Rh(100) deposited on TlAlF₄(001) | r2SCAN+rVV10 (remark: this method failed a lab check: work of separation) | work of separation: 0.76 J/m^2
Ti₂O₃(0001) deposited on Li₃P(10-10) | r2SCAN+rVV10 (remark: this method failed a lab check: work of separation) | work of separation: 1.61 J/m^2